DFT results

At the DFT-r2SCAN level, beta-molybdenum digermanide in I4/mmm shows a S11 + S12 at 0 K of 2.53 1/TPa, a s13(0 K) of -0.58 1/TPa and a s33(0 K) of 3.04 1/TPa.
According to DFT-r2SCAN, hcp scandium has a S11 + S12 at 0 K of 7.22 1/TPa, a s13(0 K) of -1.40 1/TPa and a s33(0 K) of 8.97 1/TPa.
At the DFT-r2SCAN level, Pd4Se in P-421c shows a S11 + S12 at 0 K of 7.64 1/TPa, a s13(0 K) of -5.46 1/TPa and a s33(0 K) of 13.5 1/TPa.